Calculated properties

Q: What does r2SCAN+rVV10 give for MnTe4V in P2/m?
A: The resistivity times mean free path along worst axis is 49.3 ×10⁻¹⁶ Ω m² and the spin polarisation of current is -14 %.

Task: estimate the r2SCAN with HSE06 band edges result for Zr on Ba's site in Ba4Zr3O10 in I4/mmm (site 4e at 0 0 0.3) (remark: further charges may be stable).
Answer: transition level above valence band (+2/0) 4.56 eV

Q: What does r2SCAN give for ClNSr2 in R-3m?
A: The electron Frohlich coupling is 2.14, the electron polaron binding is 98 meV, the electron polaron mass is 0.86 m_e, the hole Frohlich coupling is 7.13 and the mean longitudinal polar phonon is 45 meV.

Task: estimate the r2SCAN result for Mn4TaV3 in Pmmm.
Answer: interband ε2 (0.5 eV) 49, interband ε2 (0.75 eV) 32, interband ε2 (1 eV) 27, interband ε2 (1.25 eV) 21, interband ε2 (1.5 eV) 19 and interband ε2 (2 eV) 19